Simulation summary

At the r²SCAN+rVV10 level, TaSiC2 (#186) (remark: doubtful: it includes the strain energy of another functional's geometry) shows an E_f of 0.00 eV/atom.

According to r2SCAN, Ca2Co5B4 (#69) has a closest Co–B contact distance of 1.97 Å and a closest Ca–B contact distance of 2.81 Å.

According to r2SCAN, CuPd2Sn (#225) has a lowest zone-center optical phonon frequency (negative if imaginary) of 123.3 cm-1.

At the r²SCAN with spin–orbit coupling level, InGa2N3 (#9) (remark: The undoped crystal's own electrons and holes change the coefficient by 10 μV/K or more up to 10¹⁸ per cm³ at 900 K, and the second set's often at heavier doping and lower temperature too. Those values hang on the gap, and on giving electrons and holes the same relaxation time. r2SCAN usually makes a gap too narrow. HSE06 gives these bands a gap of 1.92 eV) shows an undoped Seebeck coefficient along the best-conducting direction at 900 K of -438 μV K⁻¹, an intrinsic Seebeck coefficient along the second most conductive axis at 900 K of -445 μV K⁻¹ and a zero-doping Seebeck coefficient at 900 K in the third most conductive principal direction of -483 μV K⁻¹.

According to r²SCAN with HSE06 band edges, the O self-interstitial (O_i) in Li8Ta2O9 (#2) has a zero-phonon line energy E_ZPL for capture of an electron by the defect with charge -1 of 3.00 eV, a relaxation energy for electron capture in charge state -1 of 1.58 eV, an average vibrational quantum for electron capture by a centre of charge -1 of 65 meV, a Huang–Rhys factor (lower bound) for electron capture in the -1 charge state of 24.4, a classical ΔEb for nonradiative electron capture at charge -1 of 0.32 eV and a vertical emission energy for radiative electron capture by the -1 state of 1.43 eV.

At the r2SCAN level, Mg3Ni2Zn (Fd-3m) shows a perceptual lightness L* of 84, a CIELAB a* (+ red, − green) of 2, a b* coordinate in CIELAB colour space of 3 and a C* value in CIELAB color space of 4.

According to r2SCAN, CrRu6Ga5 (#65) has a ρ × λ (worst axis) of 12.1 ×10⁻¹⁶ Ω m² and a spin polarisation of the current of -22 %.

At the r2SCAN level, CdAlPSe (#160) shows a Debye temperature (elastic) of 309.5 K.

According to PET-OMat-S (machine-learned potential), Mg3Co2Cu (Cmmm) has a mean atomic volume of 14.3 Å3/atom.

At the PET-OMAD-S (machine-learned potential) level, TaNi2 (#71) shows a lowest zone-center optical phonon frequency (negative if imaginary) of 169.3 cm-1.

At the r2SCAN level, Mn3Ga2Cr12Se24 (#119) shows a mean atomic volume of 21.7 Å3/atom.

At the r²SCAN+rVV10 level, U2TiSe6 (#12) shows a magnetic moment per atom of 0.00 μB per atom.

At the r²SCAN shifted to the HSE06 gap level, PbZrF6 (#67) shows a refractive index na at 589 nm of 1.70, a n (E ∥ b, λ = 589 nm) of 1.72 and a RI at 589 nm (along c) of 1.71.

At the HSEsol level, substitutional I on the Se site (I_Se) in Y2Ga2Se (#166) (1 in 7) shows a DOS within ~0.4 eV of EF of 0.182 states/eV per atom.

At the r2SCAN level, LaCuO3 (Ama2) (remark: signs depend on the cell's orientation) shows a piezoelectric constant e15 of -0.26 C/m², a piezoelectric constant e24 of -0.06 C/m², a piezoelectric constant e31 of -0.26 C/m², a piezoelectric constant e32 of -0.33 C/m² and a piezoelectric constant e33 of -0.25 C/m².

According to r2SCAN, HfTi2Zn3 (P4/mmm) has a fractional change in magnetic moment per fractional change in volume of 15.0 and a B of 119 GPa.

According to r2SCAN, largely disordered Y3Ru on amorphous HfO2 with 7 O/nm² between them (remark: a learned potential made the glass) has a metal work function after separation from the dielectric of 3.324 eV.

According to r2SCAN, gamma-LiFeO2 has a mean-field critical temperature of 716 K and a Curie-Weiss temperature θCW of -646 K.

According to r2SCAN, Zr8Mn (#139) has a fractional change in magnetic moment per fractional change in volume of 0.78 and a B of 86.7 GPa.

At the r²SCAN+rVV10 level, Ba4HfS6 (#167) shows a distance to the convex hull of 0.0 meV/atom, a cohesive energy of the solid of 5.45 eV/atom, a crystallographic density Dx of 4.92 g/cc and an E_form (SOC) of -2.349 eV/atom.

At the PBEsol level, D019 Fe3Ge (P63/mmc) shows an a-axis resistivity at room temperature of 31 μΩ-cm and a resistivity parallel to c at room temperature of 11 μΩ-cm.

At the PBEsol level, HgPb3S3Se (#160) shows a mean atomic volume of 24.9 Å3/atom.

According to HSE06, V3Hg (#223) (remark: doubtful) has a mean atomic volume of 14.9 Å3/atom.

At the r2SCAN level, SrLaZn4 (#44) shows a La 5d electron count per atom (filled states) of 3.0, a lanthanum 5d band centre (filled states only, Fermi level at zero) of -1.75 eV, a La 4f electron count per atom (filled states) of 0.2, a lanthanum 4f band centre (filled states only, Fermi level at zero) of -1.04 eV, a Zn 3d electron count per atom (filled states) of 10 and a zinc 3d band centre (filled states only, Fermi level at zero) of -7.23 eV.